Simulation summary

Calculations on monoclinic CrTaSe5 [#11] with r²SCAN+rVV10 yield an occupation n_3d per Cr atom of 4.8, a centroid of the occupied Cr 3d PDOS (EF = 0) of -2.14 eV, an occupation n_5d per Ta atom of 3.8, an occupation n_4p per Se atom of 4.3 and a centroid of the occupied Se 4p PDOS (EF = 0) of -3.52 eV.
Calculations on tetragonal CaCoAgGe [#129] with r2SCAN yield an occupation n_3d per Co atom of 8.0, a centroid of the occupied Co 3d PDOS (EF = 0) of -1.88 eV, an occupation n_4d per Ag atom of 9.9, a centroid of the occupied Ag 4d PDOS (EF = 0) of -4.94 eV, an occupation n_4s per Ge atom of 1.6 and a centroid of the occupied Ge 4s PDOS (EF = 0) of -9.06 eV.
Calculations on LaPt2In5 [Immm] with r2SCAN yield an occupation n_5s per In atom of 1.1, a centroid of the occupied In 5s PDOS (EF = 0) of -6.15 eV, an occupation n_5p per In atom of 2.1 and a centroid of the occupied In 5p PDOS (EF = 0) of -3.73 eV.
Calculations on Y2Rh12As7 [P-3] with r2SCAN yield an occupation n_4p per As atom of 3.4 and a centroid of the occupied As 4p PDOS (EF = 0) of -5.20 eV.
Calculations on hexagonal Ca3PdAl3Ge2 [#189] with r2SCAN yield an occupation n_4d per Pd atom of 9.4, a centroid of the occupied Pd 4d PDOS (EF = 0) of -3.32 eV, an occupation n_3p per Al atom of 2.4, a centroid of the occupied Al 3p PDOS (EF = 0) of -2.79 eV, an occupation n_4s per Ge atom of 1.5 and a centroid of the occupied Ge 4s PDOS (EF = 0) of -8.24 eV.
With r2SCAN, we obtain for orthorhombic LaGd2Mg3Pd2Au [#38] an occupation n_4f per Gd atom of 7.0, a centroid of the occupied Gd 4f PDOS (EF = 0) of -5.69 eV, an occupation n_4d per Pd atom of 9.3, a centroid of the occupied Pd 4d PDOS (EF = 0) of -3.39 eV, an occupation n_5d per Au atom of 9.7 and a centroid of the occupied Au 5d PDOS (EF = 0) of -5.27 eV.
With r2SCAN, we obtain for orthorhombic TiIrGe [#46] an occupation n_3d per Ti atom of 2.9, a centroid of the occupied Ti 3d PDOS (EF = 0) of -2.44 eV, an occupation n_5d per Ir atom of 8.0, a centroid of the occupied Ir 5d PDOS (EF = 0) of -3.73 eV, an occupation n_4s per Ge atom of 1.4 and a centroid of the occupied Ge 4s PDOS (EF = 0) of -10.26 eV.
With r²SCAN+rVV10, we obtain for orthorhombic KAuSe5 [#72] an occupation n_3p per K atom of 6.0, a potassium 3p band centre (filled states only, valence band top at zero) of -13.26 eV, an occupation n_5d per Au atom of 9.6, a gold 5d band centre (filled states only, valence band top at zero) of -2.97 eV, an occupation n_4p per Se atom of 4.3 and a selenium 4p band centre (filled states only, valence band top at zero) of -2.76 eV.
With r2SCAN, we obtain for hexagonal V4ZnSnC2 [#187] an occupation n_5p per Sn atom of 2.8, an occupation n_2p per C atom of 3.3 and a centroid of the occupied C 2p PDOS (EF = 0) of -4.50 eV.
With r²SCAN+rVV10, we obtain for triclinic Sb4O2S3 [#2] an occupation n_3p per S atom of 4.6 and a sulfur 3p band centre (filled states only, valence band top at zero) of -3.06 eV.
With r2SCAN, we obtain for tetragonal Sr2ScPd4Sb3 [#115] an occupation n_3d per Sc atom of 1.8, a centroid of the occupied Sc 3d PDOS (EF = 0) of -2.30 eV, an occupation n_4d per Pd atom of 9.4, a centroid of the occupied Pd 4d PDOS (EF = 0) of -3.33 eV, an occupation n_5s per Sb atom of 1.6 and a centroid of the occupied Sb 5s PDOS (EF = 0) of -9.91 eV.
With r2SCAN, we obtain for orthorhombic LaPt5Ga2 [#71] an occupation n_5d per La atom of 2.0, a centroid of the occupied La 5d PDOS (EF = 0) of -3.06 eV, an occupation n_4f per La atom of 0.2, a centroid of the occupied La 4f PDOS (EF = 0) of -2.24 eV, an occupation n_5d per Pt atom of 9.0 and a centroid of the occupied Pt 5d PDOS (EF = 0) of -3.39 eV.
Calculations on monoclinic La4AsPTe2 [#10] with r²SCAN+rVV10 yield an occupation n_5d per La atom of 2.0, an occupation n_4f per La atom of 0.2, a centroid of the occupied La 4f PDOS (EF = 0) of -2.26 eV, an occupation n_4s per As atom of 1.5, a centroid of the occupied As 4s PDOS (EF = 0) of -10.54 eV and an occupation n_4p per As atom of 3.7.
Calculations on tetragonal CaCoRuC2 [#119] with r2SCAN yield an occupation n_3d per Co atom of 7.8, a centroid of the occupied Co 3d PDOS (EF = 0) of -2.22 eV, an occupation n_4d per Ru atom of 6.8, a centroid of the occupied Ru 4d PDOS (EF = 0) of -3.95 eV, an occupation n_2p per C atom of 3.4 and a centroid of the occupied C 2p PDOS (EF = 0) of -4.66 eV.
With r2SCAN, we obtain for tetragonal ZrIn2Sb [#99] an occupation n_4d per Zr atom of 3.2, a centroid of the occupied Zr 4d PDOS (EF = 0) of -1.95 eV, an occupation n_5s per In atom of 1.2, a centroid of the occupied In 5s PDOS (EF = 0) of -5.24 eV, an occupation n_5p per In atom of 1.9 and a centroid of the occupied In 5p PDOS (EF = 0) of -3.74 eV.
With r2SCAN, we obtain for BaMg9Ag2 [I41/amd] an occupation n_5p per Ba atom of 6.0, a centroid of the occupied Ba 5p PDOS (EF = 0) of -13.90 eV, an occupation n_4d per Ag atom of 9.9 and a centroid of the occupied Ag 4d PDOS (EF = 0) of -5.15 eV.
Calculations on monoclinic C9H18O5 [#4] with r²SCAN+rVV10 yield an occupation n_2p per C atom of 2.8, a carbon 2p band centre (filled states only, valence band top at zero) of -4.71 eV, an occupation n_1s per H atom of 0.6, a hydrogen 1s band centre (filled states only, valence band top at zero) of -5.05 eV, an occupation n_2p per O atom of 4.8 and an oxygen 2p band centre (filled states only, valence band top at zero) of -3.63 eV.
Calculations on tetragonal La2YRh4Ga3 [#115] with r2SCAN yield an occupation n_5d per La atom of 1.9, a centroid of the occupied La 5d PDOS (EF = 0) of -2.54 eV, an occupation n_4f per La atom of 0.2, a centroid of the occupied La 4f PDOS (EF = 0) of -1.83 eV, an occupation n_4d per Y atom of 2.0 and a centroid of the occupied Y 4d PDOS (EF = 0) of -2.50 eV.
Calculations on cubic antiperovskite Ca3SiO with r2SCAN yield an occupation n_3p per Si atom of 4.4, a silicon 3p band centre (filled states only, valence band top at zero) of -1.56 eV, an occupation n_2p per O atom of 5.4 and an oxygen 2p band centre (filled states only, valence band top at zero) of -5.15 eV.
Calculations on orthorhombic In2NpSbO8 [#65] with r2SCAN yield an occupation n_5f per Np atom of 3.7, a neptunium 5f band centre (filled states only, valence band top at zero) of -1.56 eV, an occupation n_5s per Sb atom of 0.7, an antimony 5s band centre (filled states only, valence band top at zero) of -8.84 eV, an occupation n_5p per Sb atom of 1.0 and an antimony 5p band centre (filled states only, valence band top at zero) of -5.48 eV.
With r²SCAN+rVV10, we obtain for orthorhombic SnGeS2 [#31] an occupation n_3p per S atom of 4.5 and a sulfur 3p band centre (filled states only, valence band top at zero) of -3.45 eV.
With r2SCAN, we obtain for hexagonal ZrMoP [#189] an occupation n_4d per Zr atom of 3.1, a centroid of the occupied Zr 4d PDOS (EF = 0) of -2.63 eV, an occupation n_4d per Mo atom of 5.5, a centroid of the occupied Mo 4d PDOS (EF = 0) of -2.15 eV, an occupation n_3p per P atom of 3.6 and a centroid of the occupied P 3p PDOS (EF = 0) of -4.53 eV.
With r²SCAN+U, we obtain for trigonal SrCeInBr6 [#163] an occupation n_5d per Ce atom of 1.6, an occupation n_4f per Ce atom of 1.2, a cerium 4f band centre (filled states only, valence band top at zero) of -0.13 eV, an occupation n_5s per In atom of 2.0, an indium 5s band centre (filled states only, valence band top at zero) of -2.38 eV and an occupation n_5p per In atom of 0.7.
With r²SCAN+rVV10, we obtain for CsRbSnCl4 [I4mm] an occupation n_5p per Sn atom of 1.4, an occupation n_3p per Cl atom of 5.6 and a chlorine 3p band centre (filled states only, valence band top at zero) of -3.68 eV.
Calculations on Rb3AgBe2F8 [P-3m1] with r2SCAN yield an occupation n_4p per Rb atom of 5.9, a rubidium 4p band centre (filled states only, valence band top at zero) of -8.73 eV, an occupation n_4d per Ag atom of 10, a silver 4d band centre (filled states only, valence band top at zero) of -0.62 eV, an occupation n_2p per F atom of 5.7 and a fluorine 2p band centre (filled states only, valence band top at zero) of -3.25 eV.
Calculations on monoclinic LaNi3ZnAl [#10] with r2SCAN yield an occupation n_3d per Zn atom of 9.9, a centroid of the occupied Zn 3d PDOS (EF = 0) of -7.50 eV, an occupation n_3p per Al atom of 2.6 and a centroid of the occupied Al 3p PDOS (EF = 0) of -3.39 eV.
With r2SCAN, we obtain for hexagonal VCrPt6 [#187] an occupation n_3d per V atom of 3.7, a centroid of the occupied V 3d PDOS (EF = 0) of -2.35 eV, an occupation n_3d per Cr atom of 4.9, a centroid of the occupied Cr 3d PDOS (EF = 0) of -2.12 eV, an occupation n_5d per Pt atom of 8.9 and a centroid of the occupied Pt 5d PDOS (EF = 0) of -3.72 eV.
Calculations on Ag2MnCl6 [R-3] with r²SCAN+U+rVV10 yield an occupation n_4d per Ag atom of 9.9, a silver 4d band centre (filled states only, valence band top at zero) of -1.63 eV, an occupation n_3d per Mn atom of 5.1, a manganese 3d band centre (filled states only, valence band top at zero) of -4.39 eV, an occupation n_3p per Cl atom of 5.4 and a chlorine 3p band centre (filled states only, valence band top at zero) of -2.54 eV.
Calculations on PbN2S2 [P212121] with r²SCAN+rVV10 yield an occupation n_6s per Pb atom of 1.9, a lead 6s band centre (filled states only, valence band top at zero) of -6.71 eV, an occupation n_6p per Pb atom of 1.3, a lead 6p band centre (filled states only, valence band top at zero) of -3.13 eV, an occupation n_2p per N atom of 3.7 and a nitrogen 2p band centre (filled states only, valence band top at zero) of -3.86 eV.
With r2SCAN, we obtain for tetragonal MgV4Ru5 [#123] an occupation n_3d per V atom of 3.8, a centroid of the occupied V 3d PDOS (EF = 0) of -2.91 eV, an occupation n_4d per Ru atom of 7.4 and a centroid of the occupied Ru 4d PDOS (EF = 0) of -3.35 eV.
With r2SCAN, we obtain for Mn3Ir [P21/m] an occupation n_3d per Mn atom of 5.6, a centroid of the occupied Mn 3d PDOS (EF = 0) of -3.27 eV, an occupation n_5d per Ir atom of 8.2 and a centroid of the occupied Ir 5d PDOS (EF = 0) of -3.10 eV.
With r²SCAN+rVV10, we obtain for trigonal TlPbInBr6 [#163] an occupation n_6s per Tl atom of 2.0, a thallium 6s band centre (filled states only, valence band top at zero) of -3.41 eV, an occupation n_6p per Tl atom of 0.8, an occupation n_6s per Pb atom of 2.0, a lead 6s band centre (filled states only, valence band top at zero) of -6.51 eV and an occupation n_6p per Pb atom of 1.3.